Computed values

Within r2SCAN+rVV10, FeTaTe2 (Cm) is found to have an electron mass within layers of 1.1 m_e, an electron density of states mass of 2.8 m_e, an effective density of conduction states at 300 K of 1.1e+20 per cm³, a distance to the next conduction band of its spin of 0.53 eV, a hole mass of 1.3 m_e and a hole mass within layers of 1.0 m_e.
Ca₂GeSe₃ (No. 71) was studied in r2SCAN+rVV10 shifted to the HSE06 gap, where its calculated onset above band gap equals 0.08 eV, its onset of direct absorption at 10 per μm equals 2.02 eV and its efficiency of an ideal solar cell 0.5 μm thick by direct absorption equals 21.9 %.
Within PET-OMat-S (machine-learned potential), HfZr₅Rh₄Cu₂ (No. 107) (biaxially strained by +4.5% in the (110) plane) is found to have an energy relative to the unstrained cell of 2.182 meV/atom and a mean in-plane stress, positive in tension of 1.919 GPa.
Within r²SCAN, Cs4GeSiAs4 (I222) is found to have a density of 4.21 g/cm³, an energy above competing phases of 1 meV/atom and a cohesive energy of 2.86 eV/atom.
ZnGaF₅ (No. 71) was studied in r²SCAN, where its electron mass (along c) equals 0.44 m_e, its electron mass (along a) equals 0.45 m_e and its electron mass (along b) equals 0.49 m_e.
K₂SO₄(001) [Pnma]/Zr₃GeO₈(101) [I4̄2m] was studied in r2SCAN+rVV10, where its work of separation equals 0.92 J/m², its shortest distance across equals 2.22 Å and its interface dipole equals -1.76 eV.
Within r²SCAN, Na₄CrTi₃S₈ (No. 160) is found to have an electron density of states mass of 1.3 m_e, an effective density of conduction states at 300 K of 3.7e+19 per cm³, a distance to the next conduction band of its spin of 0.52 eV, a distance to the conduction bottom of the other spin of 0.13 eV, a hole mass of 3.0 m_e and a hole density of states mass of 6.7 m_e.
Ti2NbGa (Cmcm) was studied in r²SCAN, where its density equals 6.55 g/cm³, its energy above competing phases equals -7 meV/atom, its cohesive energy equals 5.01 eV/atom and its states at Fermi level equals 0.78 per eV per atom.